compound  symmetry  method  result  experiment
BaSrCa$_{2}$Cu  P4/mmm, No. 123  DFT-r2SCAN  ΔE$_{hull}$ 64 meV atom⁻¹; cohesive energy 2.37 eV per atom; density of states at the Fermi level 0.72 per eV per atom; band-structure Sommerfeld coefficient γ$_{band}$ 8.45 mJ/(mol K²); density ρ 2.87 g/cm^3  -
NiPd$_{4}$Pt$_{2}$  Cmmm, No. 65  DFT-r2SCAN  ΔE$_{hull}$ 75 meV atom⁻¹; cohesive energy 4.62 eV per atom; density of states at the Fermi level 1.10 per eV per atom; band-structure Sommerfeld coefficient γ$_{band}$ 18.06 mJ/(mol K²); density ρ 14.16 g/cm^3; E$_{form}$ (SOC) 0.006 eV per atom  -
VFe$_{3}$Co$_{2}$  C2/m, No. 12  DFT-r2SCAN  ΔE$_{hull}$ 85 meV atom⁻¹; cohesive energy 4.79 eV per atom; density of states at the Fermi level 0.57 per eV per atom; band-structure Sommerfeld coefficient γ$_{band}$ 8.04 mJ/(mol K²); density ρ 7.97 g/cm^3  -
La4Ni2Hg3  P2/m  DFT-r2SCAN  ΔE$_{hull}$ 0.0 meV atom⁻¹; cohesive energy 3.43 eV per atom; density of states at the Fermi level 0.68 per eV per atom; band-structure Sommerfeld coefficient γ$_{band}$ 14.49 mJ/(mol K²); density ρ 9.25 g/cm^3; E$_{form}$ (SOC) -0.539 eV per atom  -
Mg3Au2Zn9  Immm  DFT-r2SCAN  ΔE$_{hull}$ 90 meV atom⁻¹; cohesive energy 1.93 eV per atom; density of states at the Fermi level 0.27 per eV per atom; band-structure Sommerfeld coefficient γ$_{band}$ 9.0 mJ/(mol K²); density ρ 7.50 g/cm^3; E$_{form}$ (SOC) -0.137 eV per atom  -
V2ZnN  P63/mmc  DFT-r2SCAN  ΔE$_{hull}$ 64 meV atom⁻¹; cohesive energy 4.66 eV per atom; density of states at the Fermi level 0.45 per eV per atom; band-structure Sommerfeld coefficient γ$_{band}$ 4.24 mJ/(mol K²); density ρ 6.49 g/cm^3  -
InGa7  I4/mmm  DFT-r2SCAN  ΔE$_{hull}$ 141 meV atom⁻¹; cohesive energy 2.64 eV per atom; density of states at the Fermi level 0.34 per eV per atom; band-structure Sommerfeld coefficient γ$_{band}$ 6.48 mJ/(mol K²); density ρ 6.59 g/cm^3  -
MgCuSn  F-43m  DFT-r2SCAN  ΔE$_{hull}$ 0.0 meV atom⁻¹; cohesive energy 3.14 eV per atom; density of states at the Fermi level 0.33 per eV per atom; band-structure Sommerfeld coefficient γ$_{band}$ 2.31 mJ/(mol K²); density ρ 5.82 g/cm^3; E$_{form}$ (SOC) -0.189 eV per atom  -
BaMgTl  P4/nmm, No. 129  DFT-r2SCAN  ΔE$_{hull}$ 0.0 meV atom⁻¹; cohesive energy 2.35 eV per atom; density of states at the Fermi level 0.65 per eV per atom; band-structure Sommerfeld coefficient γ$_{band}$ 4.59 mJ/(mol K²); density ρ 5.92 g/cm^3; E$_{form}$ (SOC) -0.459 eV per atom  -
K$_{3}$Cu$_{2}$Br$_{2}$Cl$_{5}$  I4/mmm, No. 139  r2SCAN+U+rVV10  ΔE$_{hull}$ 30 meV atom⁻¹; density of states at the Fermi level 0.17 per eV per atom; band-structure Sommerfeld coefficient γ$_{band}$ 4.8 mJ/(mol K²); density ρ 3.27 g/cm^3  -
La$_{6}$ZnSb$_{2}$  P$\bar{6}$2m, No. 189  r2SCAN+rVV10  ΔE$_{hull}$ 25 meV atom⁻¹; cohesive energy 4.41 eV per atom; density of states at the Fermi level 0.59 per eV per atom; band-structure Sommerfeld coefficient γ$_{band}$ 12.51 mJ/(mol K²); density ρ 6.48 g/cm^3; E$_{form}$ (SOC) -0.782 eV per atom  -
RbK2CeF8  I-4m2  DFT-r2SCAN  ΔE$_{hull}$ 63 meV atom⁻¹; cohesive energy 4.30 eV per atom; density of states at the Fermi level 0.60 per eV per atom; band-structure Sommerfeld coefficient γ$_{band}$ 16.9 mJ/(mol K²); density ρ 3.44 g/cm^3  -
Cs$_{3}$Cd$_{2}$PuBr$_{9}$  P$\bar{3}$m1, No. 164  r2SCAN+U  ΔE$_{hull}$ 54 meV atom⁻¹; density of states at the Fermi level 0.25 per eV per atom; band-structure Sommerfeld coefficient γ$_{band}$ 8.7 mJ/(mol K²); density ρ 4.76 g/cm^3; N(E$_{F}$) with SOC 0.24 per eV per atom  -
C$_{8}$H$_{4}$Cl$_{2}$S$_{8}$  C2/m, No. 12  r2SCAN+rVV10  ΔE$_{hull}$ 257 meV atom⁻¹; cohesive energy 4.35 eV per atom; density of states at the Fermi level 0.07 per eV per atom; band-structure Sommerfeld coefficient γ$_{band}$ 4.0 mJ/(mol K²); density ρ 2.10 g/cm^3  -
Fe$_{2}$Rh$_{9}$Ir  P4/mmm, No. 123  DFT-r2SCAN  ΔE$_{hull}$ 25 meV atom⁻¹; cohesive energy 5.52 eV per atom; density of states at the Fermi level 0.97 per eV per atom; band-structure Sommerfeld coefficient γ$_{band}$ 27.4 mJ/(mol K²); density ρ 12.51 g/cm^3; E$_{form}$ (SOC) -0.073 eV per atom  -
La$_{2}$Pd$_{3}$AuZn$_{4}$  P$\bar{4}$m2, No. 115  DFT-r2SCAN  ΔE$_{hull}$ 44 meV atom⁻¹; cohesive energy 3.60 eV per atom; density of states at the Fermi level 0.55 per eV per atom; band-structure Sommerfeld coefficient γ$_{band}$ 12.9 mJ/(mol K²); density ρ 8.90 g/cm^3; E$_{form}$ (SOC) -0.653 eV per atom  -
germanium selenide (GeSe)  R$\bar{3}$m, No. 166  r2SCAN+rVV10  ΔE$_{hull}$ 0.0 meV atom⁻¹; cohesive energy 3.62 eV per atom; density of states at the Fermi level 0.03 per eV per atom; band-structure Sommerfeld coefficient γ$_{band}$ 0.12 mJ/(mol K²); density ρ 5.28 g/cm^3  GeSe (Pnma): cohesive energy 642 kJ/mol (heats of formation); GeSe (orthorhombic, Pnma): density 5.52 g/cm³
CaLa$_{3}$Ni  C2/m, No. 12  DFT-r2SCAN  ΔE$_{hull}$ 48 meV atom⁻¹; cohesive energy 3.79 eV per atom; density of states at the Fermi level 0.86 per eV per atom; band-structure Sommerfeld coefficient γ$_{band}$ 10.15 mJ/(mol K²); density ρ 5.00 g/cm^3  -
Ca$_{8}$Zn$_{2}$Ga  Cm, No. 8  DFT-r2SCAN  ΔE$_{hull}$ 86 meV atom⁻¹; cohesive energy 2.16 eV per atom; density of states at the Fermi level 0.68 per eV per atom; band-structure Sommerfeld coefficient γ$_{band}$ 17.7 mJ/(mol K²); density ρ 2.33 g/cm^3  -
WMoCo$_{2}$P$_{4}$  P$\bar{6}$m2, No. 187  DFT-r2SCAN  ΔE$_{hull}$ 0.0 meV atom⁻¹; cohesive energy 5.13 eV per atom; density of states at the Fermi level 0.46 per eV per atom; band-structure Sommerfeld coefficient γ$_{band}$ 8.64 mJ/(mol K²); density ρ 8.29 g/cm^3; E$_{form}$ (SOC) -0.550 eV per atom  -
ZnIn$_{2}$Ga$_{8}$  P4/mmm, No. 123  DFT-r2SCAN  ΔE$_{hull}$ 103 meV atom⁻¹; cohesive energy 2.54 eV per atom; density of states at the Fermi level 0.37 per eV per atom; band-structure Sommerfeld coefficient γ$_{band}$ 9.7 mJ/(mol K²); density ρ 6.46 g/cm^3  -
aluminum (Al)  P4$_{1}$32, No. 213  DFT-r2SCAN  ΔE$_{hull}$ 77 meV atom⁻¹; cohesive energy 3.52 eV per atom; density of states at the Fermi level 0.39 per eV per atom; band-structure Sommerfeld coefficient γ$_{band}$ 0.91 mJ/(mol K²); density ρ 2.72 g/cm^3  Al (Fm-3m): density 2.7 g/cm³ (cast); Al (face-centered cubic, Fm-3m): Sommerfeld coefficient 1.35 mJ/(mol K²); Al (fcc, Fm-3m): cohesive energy 326 kJ/mol, or 3.38 eV per atom (heat of atomization)
Sr$_{3}$Pd$_{3}$Al$_{8}$  Immm, No. 71  DFT-r2SCAN  ΔE$_{hull}$ 77 meV atom⁻¹; cohesive energy 3.85 eV per atom; density of states at the Fermi level 0.28 per eV per atom; band-structure Sommerfeld coefficient γ$_{band}$ 9.2 mJ/(mol K²); density ρ 4.42 g/cm^3  -
Y$_{6}$BiAs$_{3}$P$_{2}$  C2/m, No. 12  r2SCAN+rVV10  ΔE$_{hull}$ 41 meV atom⁻¹; cohesive energy 5.43 eV per atom; density of states at the Fermi level 0.10 per eV per atom; band-structure Sommerfeld coefficient γ$_{band}$ 2.9 mJ/(mol K²); density ρ 5.71 g/cm^3; E$_{form}$ (SOC) -1.693 eV per atom  -